First-principles data

Q: What does r2SCAN+rVV10 give for hexagonal SrC₁₈ in P6̄2m, hexagonal?
A: The hull distance is 5 meV atom⁻¹, the atomization energy per atom is 7.44 eV/atom, the density of states at the Fermi energy is 0.12 per eV per atom, the bare electronic specific heat coefficient γ is 5.5 mJ/(mol K²) and the mass density is 2.74 g/cm3.